DFT results

formula & space group & theory & result \\
\hline
Cs$_3$YNp$_2$Se$_6$ & C2/m & r2SCAN+rVV10 & Np local moment 3.75 Bohr magnetons \\
Nb$_5$Mn & P4/mmm & r²SCAN & Mn local moment 2.87 Bohr magnetons \\
potassium vanadyl phosphate & P2$_1$2$_1$2$_1$ & r2SCAN+U & V local moment 0.71 Bohr magnetons \\
Sr$_2$FeRhO$_6$ & Fm-3m & r2SCAN+U & Fe local moment 3.90 Bohr magnetons; Rh local moment 1.04 Bohr magnetons; O local moment 0.24 Bohr magnetons \\
Sc$_4$SiSb & C2/c & r²SCAN & Si local moment -0.04 Bohr magnetons; Sb local moment -0.04 Bohr magnetons \\
K$_2$NaNiF$_6$ & I4/mmm & r2SCAN+U & Ni local moment 0.89 Bohr magnetons \\
NaPa$_2$WO$_8$ & Cmmm & r²SCAN & Pa local moment 0.10 Bohr magnetons; W local moment 0.35 Bohr magnetons \\
Y$_3$NiGa$_2$ & Pnma & r²SCAN & Ni local moment -0.07 Bohr magnetons \\
CaCo$_4$As$_{12}$ & Im-3 & r²SCAN & Ca local moment 0.04 Bohr magnetons; Co local moment 0.48 Bohr magnetons \\
KTl$_2$Np$_3$S$_8$ & R3m & r2SCAN+rVV10 & Np local moment 2.84 Bohr magnetons \\
full-Heusler Rh$_2$MnSb & Fm-3m & r²SCAN & Rh local moment 0.64 Bohr magnetons; Mn local moment 4.08 Bohr magnetons; Sb local moment 0.05 Bohr magnetons \\
V2MoFe & Fm-3m & r²SCAN & V local moment -1.04 Bohr magnetons; Mo local moment 0.51 Bohr magnetons; Fe local moment 2.47 Bohr magnetons \\
Ta$_2$NbMn$_9$ & P1 & r²SCAN & Nb local moment -0.44 Bohr magnetons \\
Co$_7$Pt & Fm-3m & r²SCAN & Pt local moment 0.36 Bohr magnetons \\
cerium(III) zirconate & Fd-3m & r2SCAN+U & Ce local moment 0.93 Bohr magnetons \\
SrMnPuO$_6$ & P-31c & r²SCAN & Mn local moment 2.44 Bohr magnetons; Pu local moment 2.09 Bohr magnetons \\
C$_{12}$H$_{38}$CuN$_{16}$O$_{12}$ & P-1 & r2SCAN+rVV10 & Cu local moment 0.59 Bohr magnetons \\
Fr$_2$LiPuBr$_6$ & Fm-3m & r2SCAN+rVV10 & Pu local moment 4.78 Bohr magnetons \\
C$_{32}$H$_{28}$N$_4$NiO$_8$ & P-1 & r2SCAN+rVV10 & Ni local moment 1.65 Bohr magnetons \\
Ca$_2$MnCl$_6$ & Pnnm & r2SCAN+U+rVV10 & Mn local moment 4.50 Bohr magnetons \\
V$_3$SeI$_3$Br$_4$ & P1 & r2SCAN+U+rVV10 & Se local moment -0.11 Bohr magnetons \\
Mn$_2$Ni$_9$Sn & P4/mmm & r²SCAN & Mn local moment 3.55 Bohr magnetons \\
Fe$_5$O$_4$F$_8$ & Cmmm & r2SCAN+U & O local moment 0.05 Bohr magnetons \\
Y2Mo2O7 & I41/a & r2SCAN+U & Mo local moment 1.15 Bohr magnetons \\